First-principles data

At the r²SCAN level, the (10-10) surface of 2H-YCuO2 in P63/mmc (ending in CuO2 over 2 Y) shows a surface energy σ of 0.88 J/m^2.

According to r²SCAN, Y3Rh9B2As in P-3m1, No. 164 has an unscreened intraband plasma energy of 2.41 eV, a lowest unscreened intraband plasma energy over electric-field directions of 2.30 eV, a first (lowest) plasmon energy of 13.00 eV, a total solar absorptance of an opaque surface of 45 %, a visible transmittance T_vis at a film thickness of 10 nm of 19 % and a spectral width of the indefinite-permittivity range of 0.00 eV.

According to HSE, Sr2ZnO3 in Pnma, No. 62 has a theoretical bandgap of 4.30 eV.

At the HSE level, ErBi in Fm-3m, No. 225 (remark: 4f levels left out) shows a theoretical bandgap of 0.00 eV.

According to HSE06+BSE, SrTa2O6 in P4/mmm has a binding energy of the lowest Q = 0 exciton of 0.434 eV, an energy of the first bright exciton of 3.740 eV and a n at 589 nm including e–h interaction of 2.284.

At the r²SCAN level, Y4InSnO in Cmcm, No. 63 shows a DOS(EF) of 0.61 per eV per atom.

According to r2SCAN+rVV10, Y5SbTe4 in I4/mmm, No. 139 has a shear modulus of elasticity of 28 GPa and an E-modulus of 73 GPa.

At the r²SCAN level, Sc5Re2C7 in Cmmm shows an EFG Vzz (Re) of -44.2 ×10²¹ V/m², a Re quadrupolar asymmetry parameter ηQ of 0.58, a size of the Re NMR quadrupolar coupling CQ of 2071 MHz and a Re NQR frequency ν_NQR (highest line) of 587 MHz.

According to r2SCAN with spin–orbit coupling, Cu2ZrTe2Se in C2/m, No. 12 has a magnitude of the valence-band spin splitting of 0.00 meV, a linear-in-k valence-band spin-splitting parameter of 0.00 eV Å, an energy separation of the spin-split conduction bands of 0.00 meV and a linear spin-splitting coefficient of the conduction band of 0.00 eV Å.

At the r2SCAN shifted to the HSE06 gap with spin–orbit coupling level, Pb2CdO2ICl in Cm, No. 8 shows a RI at 589 nm (47° from the c axis) of 2.34, a refractive index along the b axis at 589 nm of 2.46 and a n(589 nm) at 13° from the a axis of 2.51.

According to r2SCAN with spin–orbit coupling, CdZnSeS in P3m1, No. 156 (remark: The undoped crystal's own electrons and holes change the coefficient by 10 μV/K or more up to 10¹⁸ per cm³ at 900 K, and the second set's often at heavier doping and lower temperature too. Those values hang on the gap, and on giving electrons and holes the same relaxation time. r2SCAN usually makes a gap too narrow. HSE06 gives these bands a gap of 1.53 eV) has a σa/τ (undoped, 600 K) of 0.00016 ×10¹⁸ per Ω m s, a σa/τ (undoped, 900 K) of 0.0084 ×10¹⁸ per Ω m s, a c-axis electrical conductivity per relaxation time σ/τ of the undoped material at 600 K of 0.00013 ×10¹⁸ per Ω m s and a c-axis electrical conductivity per relaxation time σ/τ of the undoped material at 900 K of 0.0073 ×10¹⁸ per Ω m s.

According to r²SCAN, Sr2MgSbO6 in R-3 has an imaginary part of the interband dielectric function at 0.5 eV of 8.5, an imaginary part of the interband dielectric function at 0.75 eV of 4.0, an imaginary part of the interband dielectric function at 1 eV of 2.0, an imaginary part of the interband dielectric function at 1.25 eV of 1.5, an imaginary part of the interband dielectric function at 1.5 eV of 1.2 and an imaginary part of the interband dielectric function at 2 eV of 0.16.